Computed values

r2SCAN+U+rVV10 run on trippkeite (CuAs2O4) finished: theoretical density = 4.58 g/cm3, energy relative to the most stable decomposition products = -6 meV/atom; vs experiment: density 4.49 g/cm³ (trippkeite, single crystal)